DFT results

Compound; Symmetry; Functional; Remark; Result
Pr2Br5; P2_1/m; HSE06; 4f moments left out; sizes of the largest moments within atomic spheres (Pr) 0.18 μB
NiTcI6; P-31m; HSE06; -; "sizes of the largest moments within atomic spheres (Tc) 2.40 μB; sizes of the largest moments within atomic spheres (Ni) 1.50 μB"
Li2RhOsO6; R3; HSE06; -; sizes of the largest moments within atomic spheres (Os) 0.58 μB
KNaFe2Cl8; C2/m; HSE06; -; "sizes of the largest moments within atomic spheres (Fe) 3.94 μB; sizes of the largest moments within atomic spheres (Cl) 0.15 μB"
RbKCuBr4; P2_1/m; HSE06; -; "sizes of the largest moments within atomic spheres (Cu) 0.56 μB; sizes of the largest moments within atomic spheres (Br) 0.10 μB"